Compound, Symmetry, System, Functional, Remark, Result
monoclinic ZrO2, -, C_O, HSE06, the host may rearrange around C_O(+4), metastable ε(5+/4+) − Ev 1.91 eV; metastable Ec − ε(5+/4+) 3.30 eV
cubic BN, F-43m, O_N-H_i complex, r2SCAN, -, metastable ε(2+/1+) − Ev 2.14 eV; metastable ε(1+/0) − Ev 1.71 eV
monoclinic ZnGaInO4, P2/m, "N_O-Sn_In complex, ordered arrangement of the alloy atoms", HSE06, -, metastable ε(4+/3+) − Ev 0.70 eV; metastable Ec − ε(4+/3+) 2.28 eV; metastable ε(3+/2+) − Ev 1.15 eV; metastable Ec − ε(3+/2+) 1.83 eV; metastable ε(2+/1+) − Ev 0.33 eV; metastable Ec − ε(2+/1+) 2.65 eV
rock-salt MgO, -, Al_Mg-B_Mg complex, PBE0, Al_Mg–B_Mg can rearrange into a lower defect, metastable ε(1+/0) − Ev 6.16 eV
Si2N2O, Cmc21, vacancy of O next to a vacancy of Si, HSE06, -, metastable ε(1+/0) − Ev 1.44 eV; metastable Ec − ε(1+/0) 5.17 eV
monoclinic HfO2, -, La_Hf-Sr_Hf complex, HSE06, the host may rearrange around La_Hf–Sr_Hf(-1), metastable ε(1-/2-) − Ev 1.88 eV; metastable Ec − ε(1-/2-) 3.81 eV
zircon-type HfSiO4, -, P_Si-V_Hf complex, HSE06, the host may rearrange around P_Si–v_Hf(+1); P_Si–v_Hf can rearrange into a lower defect, metastable ε(1+/0) − Ev 1.56 eV; metastable Ec − ε(1+/0) 5.68 eV
4H-SiC, P6_3mc, Si_C-C_i complex, HSE06, Si_C–C_i(+2) has rearranged away from the named sites, metastable ε(3+/2+) − Ev 0.86 eV; metastable Ec − ε(3+/2+) 2.28 eV; metastable ε(2+/1+) − Ev 2.66 eV; metastable Ec − ε(2+/1+) 0.48 eV
wurtzite GaN, P63mc, C on N's site next to Ca on Ga's site, HSE06, -, metastable ε(0/1-) − Ev 0.56 eV; metastable Ec − ε(0/1-) 2.64 eV
zinc-blende InP, F-43m, C on P's site next to C on P's site, r2SCAN, -, metastable ε(2+/1+) − Ev 0.63 eV
cubic diamond (C), -, Al_C-C_i complex, HSE06, -, metastable ε(1+/0) − Ev 1.03 eV; metastable Ec − ε(1+/0) 4.27 eV
zinc-blende Si0.5Ge0.5, F-43m, "V_Ge-F_i complex, ordered arrangement of the alloy atoms", r2SCAN, v_Ge–F_i(+1) can rearrange into a lower defect; v_Ge–F_i(0) can rearrange into a lower defect; v_Ge–F_i can rearrange into a lower defect, metastable ε(1+/0) − Ev 0.00 eV
wurtzite AlN, P6_3mc, Zr_Al-H_i complex, r2SCAN, -, metastable ε(2+/1+) − Ev 2.75 eV; metastable ε(1+/0) − Ev 0.85 eV
zincite (ZnO), -, Ag_Zn-S_O complex, HSE06, -, metastable ε(3+/2+) − Ev 1.34 eV; metastable Ec − ε(3+/2+) 1.19 eV; metastable ε(2+/1+) − Ev 0.33 eV; metastable Ec − ε(2+/1+) 2.20 eV; metastable ε(1+/0) − Ev 0.54 eV; metastable Ec − ε(1+/0) 1.99 eV
ordered Hf0.5Zr0.5O2, Pc, "Sc_Hf-Sc_Hf complex, ordered arrangement of the alloy atoms", HSE06, -, metastable ε(0/1-) − Ev 1.64 eV; metastable Ec − ε(0/1-) 3.94 eV; metastable ε(1-/2-) − Ev 1.03 eV; metastable Ec − ε(1-/2-) 4.56 eV
α-SnO, P4/nmm, vacancy of O next to a vacancy of O, HSE06, -, metastable ε(2+/1+) − Ev 0.27 eV; metastable Ec − ε(2+/1+) 0.34 eV; metastable ε(1+/0) − Ev 0.24 eV; metastable Ec − ε(1+/0) 0.37 eV